Calculated properties

Crystal; Space group; Case; Method; Remark; Surface energy σ [J/m2]; measured
cubic GaP (110) surface; -; 11.5 Å thick; LDA (VWN); doubtful: it includes the strain energy of another functional's geometry; 1.00; surface energy = 1.9 J/m² (zinc-blende, (110) face)
Au1 Hf2 Ir1 Pt4 (11-20) surface; P-62m; -; r2SCAN; -; 1.87; -
Lu2Ir2Al; Immm; (001) surface; r2SCAN; -; 1.39; -
face-centered cubic Ni (001) surface; -; 5.2 Å thick; revPBE; doubtful: it includes the strain energy of another functional's geometry; 2.05; Ni (Fm-3m): mean surface energy = 2.3 J/m²
H1 La2 N1 (10-14) surface; R-3m; -; r2SCAN; -; 0.77; -
SnGeO4; P-421m; (100) surface, 6.9 Å film; PBE; doubtful: it includes the strain energy of another functional's geometry; 0.94; -
C2 Mg1 (001) surface; I4/mmm; 8.4 Å thick; PBE; -; 1.02; -
Co9 Nb1 Ta2 (0001) surface; P-3m1; 18.9 Å thick; PET-OMat-S (machine-learned potential); -; 2.41; -
Ge1 O2 (001) surface; I41/amd; 9.1 Å thick; PBEsol; -; 1.89; -
Mg3Ni7B2; R-3m; (0001) surface, no spin; r2SCAN; -; 1.90; -
Al1 Cr1 Mo1 (110) surface; I4mm; 6.5 Å thick; PBE; doubtful: it includes the strain energy of another functional's geometry; 2.18; -
C54 TiSi2 (001) surface; Fddd; 8.6 Å thick; MACE-MPA-0 (machine-learned potential); -; 1.75; -